With DFT (r2SCAN), we obtain for calcium selenite (CaSeO3) in P2_1/c, No. 14 (at 600 kelvin) a cutoff frequency for 50% of the phonon heat transport in 100 nm grains of 62 1/cm and a cutoff frequency for 90% of the phonon heat transport in 100 nm grains of 217 1/cm.
With DFT (r2SCAN), we obtain for stannite-type copper manganese tin sulfide (at 300 kelvin) a cutoff frequency for 50% of the phonon heat transport in 100 nm grains of 48 1/cm and a cutoff frequency for 90% of the phonon heat transport in 100 nm grains of 104 1/cm.
With r2SCAN+rVV10, we obtain for CaSnSe3 in R-3, No. 148 (at 600 kelvin) a cutoff frequency for 50% of the phonon heat transport in 100 nm grains of 41 1/cm and a cutoff frequency for 90% of the phonon heat transport in 100 nm grains of 139 1/cm.